First-principles data

Q: What does hybrid DFT (HSE06) give for the (Ta_Hf + Ba_Hf) complex in monoclinic HfO2?
A: The (−/2−) double acceptor level above the valence band is 4.97 eV, the (−/2−) double acceptor level below the conduction band is 0.71 eV, the (2−/3−) triple acceptor level above the valence band is 5.62 eV and the (2−/3−) triple acceptor level below the conduction band is 0.07 eV.